DFT results

crystal & space group & case & method & remark & defect formation energy [eV] \\
\hline
CoAuF$_{6}$ & - & V$_{\mathrm{F}}$ (q = 0) center (site 2 of 3) in a sheet, 32-atom cell, from the pure elements & PBEsol & - & 1.99 \\
AlInMg & I4mm, #107 & Mg$_{\mathrm{Al}}$ (q = 0) center, 27-atom cell, from the pure elements & PBEsol & - & -0.27 \\
Ni$_{3}$Mg & P-4m2, #115 & Mg$_{\mathrm{Ni}}$ (q = 0) center (16-fold site), 24-atom cell, Mg-rich & HSE06 & doubtful: it includes the strain energy of another functional's geometry & -1.37 \\
MoK$_{2}$O$_{2}$S$_{2}$ & C2/c, #15 & V$_{\mathrm{O}}$ (q = 0) center, 28-atom cell, from the pure elements & PBEsol & - & 4.24 \\
Al$_{7}$AgCa$_{2}$ & P4mm, #99 & V$_{\mathrm{Ag}}$ (q = 0) center, 40-atom cell, from the pure elements & r2SCAN+SOC & - & 1.43 \\